hexagonal InTa$_{4}$SiC$_{2}$ (space group P$\bar{6}$m2, No. 187) by r2SCAN => states at the Fermi level per eV per atom of its element (Ta 5d) 0.51, states at the Fermi level per eV per atom of its element (In 5s) 0.017, states at the Fermi level per eV per atom of its element (In 5p) 0.10, states at the Fermi level per eV per atom of its element (Si 3p) 0.31, states at the Fermi level per eV per atom of its element (C 2p) 0.069
orthorhombic NiCo$_{2}$Fe (space group Cmme, No. 67) by r2SCAN => states at the Fermi level per eV per atom of its element (Fe 3d) 0.34, states at the Fermi level per eV per atom of its element (Co 3d) 0.53, states at the Fermi level per eV per atom of its element (Ni 3d) 0.41
cubic ScY$_{6}$Se$_{8}$ (space group Fm$\bar{3}$m, No. 225) by r²SCAN+rVV10 => states at the Fermi level per eV per atom of its element (Y 4d) 0.62, states at the Fermi level per eV per atom of its element (Sc 3d) 1.33, states at the Fermi level per eV per atom of its element (Se 4p) 0.067
La2RhGe3 (space group P6/mmm) by r2SCAN => states at the Fermi level per eV per atom of its element (La 5d) 0.59, states at the Fermi level per eV per atom of its element (La 4f) 0.088, states at the Fermi level per eV per atom of its element (Rh 4d) 0.51, states at the Fermi level per eV per atom of its element (Ge 4s) 0.006, states at the Fermi level per eV per atom of its element (Ge 4p) 0.30